Computed values

DFT-PBEsol gives Pd5AuIn4 [P4/mmm] a unit-cell volume (10 atoms) of 168.3 Å³ and a volume per atom of 16.83 Å³. HSE06+D3 gives kesterite Cu2BeSnSe4 a unit-cell volume of 331.5 Å³ and a number of formula units Z of 2. DFT (r2SCAN) predicts that NiPt15Se16 [Fmmm] has a unit-cell volume of 2746 Å³ and a number of atoms in the cell of 128. DFT (r2SCAN) gives tetragonal UOs2Be2 [I4/mmm, no. 139] a unit-cell volume of 151.2 Å³, a number of atoms in the cell of 10 and a volume per atom of 15.12 Å³. MACE-MPA-0 (machine-learned potential) gives tetragonal In2AlSb3 [I-4m2, no. 119] a unit-cell volume of 406.1 Å³ and a number of formula units Z of 2. r²SCAN-L gives tetragonal Sc5Ag4In [P4/mmm, no. 123] a unit-cell volume (10 atoms) of 205.6 Å³. DFT (r2SCAN) predicts that monoclinic Ca2Pt2Ge [C2/c, no. 15] has a unit-cell volume of 420.6 Å³ and a number of atoms in the cell of 20. DFT (LDA) predicts that monoclinic In4GaSb3As2 [Cm, no. 8] has a unit-cell volume of 599.8 Å³, a number of formula units Z of 2 and a volume per atom of 29.99 Å³. DFT (r2SCAN) gives Sr4PtAu [P4/mmm] a unit-cell volume of 210.2 Å³ and a number of atoms in the cell of 6. DFT (r2SCAN) gives orthorhombic Mg2VSb3 [Cmcm, no. 63] (remark: doubtful: a missing or small moment may come from starting with too little spin, or none) a unit-cell volume (24 atoms) of 646.4 Å³. DFT-PBE predicts that cubic V3Mn2CoC [Fd-3m, no. 227] has a unit-cell volume (112 atoms) of 1275 Å³. DFT-PBEsol predicts that In4BP3Sb2 [R3m] has a unit-cell volume (hexagonal axes) of 779.2 Å³, a number of formula units Z of 3 and a volume per atom of 25.97 Å³.